First-principles data

FeSbO4 (space group Cmmm), temperature: 300, grain: 20 by r²SCAN+U → share of the heat-carrying phonons' scattering that is by four-phonon collisions at 300 K by the Boltzmann equation in r2SCAN+U 3.9 %, free path beyond which half of the heat is carried at 300 K by the Boltzmann equation in r2SCAN+U 60.4 nm